First-principles data

Calculations on the (02-1) facet of magnesium mercury zirconium sulfide Mg8Hg3ZrS12 [P1] with r²SCAN yield a surface energy of 0.47 J/m^2.